DFT results

crystal & space group & system & theory & remark & result \\
\hline
orthorhombic Cs₃Rb₂Na₃Br₈ & No. 47 & - & r2SCAN+rVV10 & - & formation energy -1.87 eV per atom \\
Sn3Si & P3m1 & -2% biaxial strain in the (0001) plane & SCAN & doubtful: the cell isn't fully relaxed & energy relative to the unstrained structure 9.777 meV atom⁻¹; avg. in-plane stress (+ = tension) -2.564 GPa \\